Computed values

compound & space group & functional & result & measured \\
\hline
monoclinic V3Ti5Li4O16 & #10 & r²SCAN+U & computed smallest direct gap 0.72 eV & - \\
monoclinic PaTl2LiSe4 & #10 & r²SCAN+rVV10 & computed smallest direct gap 1.16 eV; computed band gap including spin-orbit coupling 0.65 eV & - \\
tetragonal EuSrI2F2 & #99 & HSE06 & computed smallest direct gap 3.63 eV; computed band gap including spin-orbit coupling 3.33 eV & - \\
orthorhombic TiPb3O6 & #36 & GW (G0W0 from r²SCAN) & computed smallest direct gap 2.43 eV; spectral weight of the quasiparticle peak at the VBM 0.75; Z(CBM) 0.77; computed band gap including spin-orbit coupling 2.19 eV; computed minimum direct band gap with spin-orbit coupling 2.40 eV & - \\
orthorhombic Ba2GeS4 & #62 & HSE06 & computed smallest direct gap 3.36 eV; computed band gap including spin-orbit coupling 3.35 eV & - \\
triclinic C20H18O2 & #2 & HSE06 & computed smallest direct gap 4.70 eV; computed band gap including spin-orbit coupling 4.70 eV & - \\
triclinic C6H5NO7PbS & #2 & HSE06 & computed smallest direct gap 2.99 eV; computed band gap including spin-orbit coupling 2.87 eV; computed minimum direct band gap with spin-orbit coupling 2.98 eV & - \\
POF3 & P-3m1 & HSE06 & computed smallest direct gap 8.17 eV; computed band gap including spin-orbit coupling 8.04 eV & - \\
monoclinic Co3NiO8 & #12 & HSE06 & computed smallest direct gap 2.56 eV & - \\
MgSb2Se4 & C2/m & r²SCAN+rVV10 & computed smallest direct gap 1.21 eV; computed band gap including spin-orbit coupling 0.88 eV & - \\
tetragonal GaCd2CuSe4 & #121 & r²SCAN+rVV10 & computed smallest direct gap 0.56 eV & - \\
triclinic SnNiCu2S4 & #1 & HSE06 & computed smallest direct gap 1.24 eV & - \\
cubic BiKO3 & #227 & HSE06 & computed smallest direct gap 1.09 eV; computed band gap including spin-orbit coupling 1.08 eV & BiKO3 (phase not stated): band gap = 2.04 eV \\
LiSnF3 & R3m & HSE06 & computed smallest direct gap 5.21 eV; computed band gap including spin-orbit coupling 4.87 eV; computed minimum direct band gap with spin-orbit coupling 5.19 eV & - \\
triclinic MoSe4At & #2 & r²SCAN+rVV10 & computed smallest direct gap 1.20 eV; computed band gap including spin-orbit coupling 0.83 eV; computed minimum direct band gap with spin-orbit coupling 1.05 eV & - \\
monoclinic LaYO4 & #8 & HSE06 & computed smallest direct gap 5.60 eV; computed band gap including spin-orbit coupling 5.52 eV & - \\
FePO4-II & - & HSE06 & computed smallest direct gap 3.39 eV & - \\
Ac2MgMnO6 & Fm-3m & HSE06 & computed smallest direct gap 4.01 eV; computed band gap including spin-orbit coupling 3.78 eV & - \\
C6H13Cl3CoN2 & P21 & HSE06 & computed smallest direct gap 4.73 eV & - \\
triclinic Cr3NiP6Te2O24 & #1 & r²SCAN+U & computed smallest direct gap 1.68 eV; computed band gap including spin-orbit coupling 1.24 eV & - \\
rhombohedral CuLaPBr & #166 & HSE06 & computed smallest direct gap 1.79 eV; computed band gap including spin-orbit coupling 1.42 eV & - \\
orthorhombic TlMgSb & #62 & r²SCAN+rVV10 & computed smallest direct gap 0.90 eV; computed band gap including spin-orbit coupling 0.36 eV & - \\
Zr2Se3 & P21/m & HSE06 & computed smallest direct gap 0.40 eV; computed band gap including spin-orbit coupling 0.09 eV; computed minimum direct band gap with spin-orbit coupling 0.41 eV & - \\
monoclinic TlIF4 & #15 & HSE06 & computed smallest direct gap 4.36 eV; computed band gap including spin-orbit coupling 4.19 eV; computed minimum direct band gap with spin-orbit coupling 4.29 eV & - \\